DFT results

[HSE06 + SOC] S₃SeSi₂ [Cm], conduction electrons: 300 K Seebeck coefficient when doped to 1e+18 carriers per cubic centimeter = -536 μV/K, 300 K Seebeck coefficient when doped to 1e+19 carriers per cubic centimeter = -338 μV/K, 300 K Seebeck coefficient when doped to 1e+20 carriers per cubic centimeter = -152 μV/K, 300 K Seebeck coefficient when doped to 1e+21 carriers per cubic centimeter = -38 μV/K
[r2SCAN] Al₅Mn₈V₁₁ [Cmmm] (remark: the magnetic order is undecided): maximum local magnetic moment = 3.09 μ_B, saturation magnetisation μ_0M_s = 0.44 T, absolute value of the spin polarization at EF = 28 %
[HSE06] CaHN [R3m]: calculated band gap = 3.06 eV
[vdW-DF-cx] TlSe-type InGaTe2 [I4/mcm]: heat of formation = -0.28 eV per atom
[r2SCAN] Ag₂Mg₂Sc [Cmmm]: ε″ (interband, 0.5 eV) = 49, ε″ (interband, 0.75 eV) = 50, ε″ (interband, 1 eV) = 36, ε″ (interband, 1.25 eV) = 23, ε″ (interband, 1.5 eV) = 16, ε″ (interband, 2 eV) = 15
[r2SCAN+rVV10 with HSE06 band edges] TbHg(100)/Ca₂ZnN₂(001) contact (remark: this method failed a lab check: a barrier's change between two metals on one substrate; 4f levels left out): electron injection barrier = 0.31 eV, hole injection barrier = 1.29 eV
[r2SCAN] Sr2MgPd3Sb4 [P-4m2]: reflectance at 450 nm = 34 %, reflectance at 550 nm = 27 %, reflectance at 633 nm = 34 %, reflectance at 650 nm = 37 %
[mBEEF] Ta2CN [Cmc21], (110) surface, 4.1 Å film: E_vac − EF = 3.05 eV
[SevenNet-0 (machine-learned potential)] Hg₈SSe₇ [P3m1]: second-order elastic constant C44 = 7.96 GPa, Hill-averaged Poisson ratio = 0.401, isotropic aggregate VP = 2.696 km s⁻¹, polycrystalline shear wave velocity = 1.096 km s⁻¹, Debye temperature (elastic) = 118.4 K
[r2SCAN] GeLaPd [P-6m2]: density of electronic states at εF = 0.38 per eV per atom
[r2SCAN+rVV10] Ba₃Ge₂N₂ [P2₁/m]: heat of formation = -0.81 eV per atom
[r2SCAN+rVV10 with HSE06 band edges] C2/m MnPS3(001) on Pna21 ZnSiN2(100): valence band lineup (MnPS₃ measured from ZnSiN₂) = 0.284 eV, conduction band lineup (MnPS₃ measured from ZnSiN₂) = -1.61 eV
[r2SCAN] Fe₅Mn₅Si₆ [Amm2]: shear modulus μ = 81 GPa
[r2SCAN] Cu₂IrLa₂ [C2/m]: mean Bader atomic volume of lanthanum = 23.5 Å3, mean Bader atomic volume of iridium = 26.6 Å3, mean Bader atomic volume of copper = 20.5 Å3
[SCAN+rVV10] MoW₈ [I4/mmm]: density of states within about 0.2 eV of the Fermi energy = 0.433 states/eV per atom
[HSE12s] PdScZn₄ [F-43m]: density of states within about 0.4 eV of the Fermi energy = 0.507 states/eV per atom
[HSE06] zincblende SZn [F-43m], Hᵢ: total magnetisation (charge state +1) = 0 μ_B, total magnetisation (charge state -1) = 0 μ_B
[r2SCAN] Zr5Ge3P [P63/mcm]: Drude plasma frequency = 3.00 eV, root-mean-square Fermi velocity = 4.12 ×10⁵ m/s, ρ0λ product = 23.3 ×10⁻¹⁶ Ω m², minimum plasma energy ħω_p = 2.58 eV, maximum plasma frequency = 3.70 eV, figure of merit ρλ along the optimal transport axis = 16.0 ×10⁻¹⁶ Ω m²
[r2SCAN] ZnGaBi [F-43m]: ε″ (interband, 0.5 eV) = 161, ε″ (interband, 0.75 eV) = 376, ε″ (interband, 1 eV) = 123, ε″ (interband, 1.25 eV) = 43, ε″ (interband, 1.5 eV) = 28, ε″ (interband, 2 eV) = 23
[AM05] BaLaSi₂Zn₂ [P-3m1]: atomic volume = 23.8 Å3/atom
[r2SCAN with HSE06 band edges] ZrRu2 on Si(111) (remark: this method failed its lab check): electron injection barrier = 0.33 eV, hole injection barrier = 0.79 eV
[r2SCAN+rVV10] Ca₂GaPd [R3m], V_Ca[0], site 3a at 0 0 0, Ca-rich: E_form = 2.05 eV
[r2SCAN] SrAu3Zn2 [P6/mmm]: density of electronic states at εF = 0.33 per eV per atom
[r2SCAN+rVV10] CaPS₄ [P-1]: electron band mass = 1.90 m_0